Crystal; Space group; System; Method; Lowest optical phonon frequency at Γ (imaginary shown as negative) [cm^-1]
AuSiAs; F-43m; -; DFT-PBE; 130.3
zinc-blende AlAs; F-43m; +3% uniaxial strain along [001]; LAK; 356.4
HgZnSTe; R3m; -; PET-OMat-S (machine-learned potential); 29.28
Ta3W3Al2; R32; -; DFT-r2SCAN; 57.78
Mn₃Fe₃GaGe; P4mm; -; MACE-MPA-0 (machine-learned potential); 118.7
TiNbC; R3m; -; DFT-PBEsol; 220.5
CoCuAl₃; P3m1; -; SevenNet-0 (machine-learned potential); 121.0
GeSe; -; sheet; DFT-PBEsol; 70.74